Computed values

At the r2SCAN+rVV10 level, the orthorhombic perovskite-structured YAlO₃(100)–Au(111) interface (remark: this method failed a lab check: a work of adhesion's change between two substrates) shows a work of separation of 0.98 J/m², a work of adhesion (at most twice the metal's surface energy) of 0.98 J/m² and a contact angle of 102 degrees.